First-principles data

r2SCAN run on Ba2RuSnO6 [P4/mmm] finished: unit-cell volume = 135.9 Å³, number of formula units Z = 1
PBEsol run on InAlP2 [R-3m] finished: unit-cell volume (hexagonal axes) = 217.5 Å³, number of formula units Z = 3
r2SCAN run on SrAu2As2 [I4/mmm] finished: unit-cell volume = 221.7 Å³, number of formula units Z = 2
r²SCAN+rVV10 run on Y3Ni2CuAl3 [P-62m] finished: unit-cell volume = 163.4 Å³, number of atoms in the cell = 9
r2SCAN run on KRb2BP2 [I4/mmm] finished: unit-cell volume (Z = 2) = 427.1 Å³, volume per atom = 35.59 Å³
HSE06 run on baddeleyite-type scandium oxyfluoride finished: unit-cell volume = 137.5 Å³, number of atoms in the cell = 12
LDA run on Al3NPAs [Imm2] finished: unit-cell volume = 200.3 Å³, number of atoms in the cell = 12, volume per atom = 16.69 Å³
r2SCAN run on Ca3Al6N8 [Pbam] finished: unit-cell volume = 417.2 Å³, number of atoms in the cell = 34, volume per atom = 12.27 Å³
r2SCAN run on Cu3AsS4 [I-42m] finished: unit-cell volume = 289.9 Å³, number of formula units Z = 2
PET-OMAD-S+D3(BJ) (machine-learned potential) run on LiTaO3 (lithium tantalate) [P4/mbm] finished: unit-cell volume (Z = 2) = 110.9 Å³
LDA run on Cr5Co [Cmmm] finished: unit-cell volume = 129.0 Å³, number of formula units Z = 2
PBE+U run on Rb2LiCr3F12 [R-3m] finished: unit-cell volume (hexagonal axes) = 840.2 Å³, number of formula units Z = 3